DFT results

r2SCAN meta-GGA predicts that Ag4GeSe8TiZn2 [C2] has a hole eff. mass (directional harmonic avg.) of 1.008 m_0.
PBEsol+D3(BJ) gives AgAuGeMgS4 [I-4] a hole eff. mass (directional harmonic avg.) of 0.437 m_0.
DFT-LDA gives Cd2PbSeTe2 [P3m1] (under 0.5 GPa) a hole eff. mass (directional harmonic avg.) of 0.272 m_0.
r2SCAN meta-GGA predicts that Bi2O6RuTi [R3] has a hole eff. mass (directional harmonic avg.) of 1.865 m_0.
DFT (PBEsol) predicts that AlMg2NbO6 [Fm-3m] (remark: doubtful) has a hole eff. mass (directional harmonic avg.) of 1.406 m_0.
DFT (PBEsol) gives caesium metaarsenite (CsAsO2) [P3121] a hole eff. mass (directional harmonic avg.) of 0.589 m_0.
LMBJ gives BeHg2SSe2 [Imm2] a hole eff. mass (directional harmonic avg.) of 0.281 m_0.
PBEsol+D3 predicts that ZnHg2Te3 [Cmc21] (remark: doubtful: the gap is so narrow that the bands may be inverted) has a hole eff. mass (directional harmonic avg.) of 0.061 m_0.
DFT (PBEsol) predicts that Ba2O3Sr [P-3m1] has a hole eff. mass (directional harmonic avg.) of 1.485 m_0, a VRH shear modulus G of 42.63 GPa, an aggregate Young's modulus Y (VRH) of 109.0 GPa, a single-crystal elastic constant C11 of 134.6 GPa and a single-crystal elastic constant C12 of 52.38 GPa.
DFT (PBEsol) gives Al2BaO6Ti [P4/mmm] a hole eff. mass (directional harmonic avg.) of 1.736 m_0.
r2SCAN+D3(BJ) predicts that HfPtS6Sn [Cm] has a hole eff. mass (directional harmonic avg.) of 1.216 m_0.
vdW-DF2 gives BiInSe6Zn3 [R3] (lattice fixed to that of Zn3TlInSe6) a hole eff. mass (directional harmonic avg.) of 0.673 m_0.
PBEsol+D4 gives Be2S7Zn5 [R3m] ((0001) plane strained biaxially by +2%) a hole eff. mass (directional harmonic avg.) of 0.525 m_0, a strain-induced change in total energy of 7.172 meV/atom and a mean in-plane normal stress in the tension-positive convention of 3.202 GPa.
PBEsol+D3(BJ) predicts that GaH12NSn3 [R3m] has a hole eff. mass (directional harmonic avg.) of 1.574 m_0.
DFT (PBEsol) predicts that ZnSiO3 [R-3c] has a hole eff. mass (directional harmonic avg.) of 1.665 m_0, a VRH shear modulus G of 41.51 GPa, an aggregate Young's modulus Y (VRH) of 112.2 GPa, a single-crystal elastic constant C11 of 250.6 GPa and a single-crystal elastic constant C12 of 133.5 GPa.
r2SCAN meta-GGA predicts that LiCuGa2Se2S2 [C2] has a hole eff. mass (directional harmonic avg.) of 0.688 m_0, a highest Γ-point phonon frequency of the simulation cell of 397.9 cm-1 and a formation energy referenced to the I-4 phases of LiCuGa2Se4 and LiCuGa2S4 of 5.831 meV/atom.